γ-titanium aluminide; vdW-DF-cx; unit cell volume 31.80 Å³; number of atoms in the cell 2; volume per atom 15.90 Å³
Co4GeSi (Pbam); GGA-PBEsol; unit cell volume 256.8 Å³; number of formula units Z 4; volume per atom 10.70 Å³
Rb2Mn3S4 (Ibam); r²SCAN+rVV10; unit cell volume 864.7 Å³; number of atoms in the cell 36; volume per atom 24.02 Å³
gadolinium arsenate (I41/a); r²SCAN; unit cell volume (24 atoms) 289.4 Å³; volume per atom 12.06 Å³
Ti3Te2O12 (R-3); HSE; unit cell volume (hexagonal axes) 1686 Å³; number of formula units Z 6
LiYMgF6 (P312); r²SCAN; unit cell volume 107.8 Å³; number of formula units Z 1
ZrAl3-type Pd3In (I4/mmm); optB86b-vdW; unit cell volume (Z = 4) 256.2 Å³
Sr3NiO4 (Pm-3m); MACE-MPA-0 (machine-learned potential) (remark: not the ground state); unit cell volume 127.0 Å³; number of formula units Z 1
Ru5Co3Al8 (Pmmm); SevenNet-l3i5 (machine-learned potential); unit cell volume (16 atoms) 207.3 Å³
BeZn4S5 (R3m); PET-MAD-S 1.6 (machine-learned potential); unit cell volume (hexagonal axes) 556.6 Å³; number of atoms in the cell 30
HfRuTi2O8 (C2/m); GGA-PBEsol; unit cell volume (Z = 2) 261.2 Å³
Sc2Ni2Si (Immm); r²SCAN; unit cell volume (Z = 2) 152.7 Å³; volume per atom 15.27 Å³